Computed values

| Formula | Symmetry | Method | Result |
|---|---|---|---|
| CaAs2 | P2_1/m | r2SCAN | conventional cell volume 139.0 Å³; number of atoms in the cell 6; volume per atom 23.17 Å³ |
| PmPd2Tl | Fm-3m | r2SCAN | conventional cell volume (Z = 4) 328.6 Å³ |
| MnAl2 | P4/mmm | r2SCAN | conventional cell volume 48.98 Å³; number of atoms in the cell 3; volume per atom 16.33 Å³ |
| SbNb2VO10 | Pm | PBE | conventional cell volume 189.4 Å³; number of atoms in the cell 14; volume per atom 13.53 Å³ |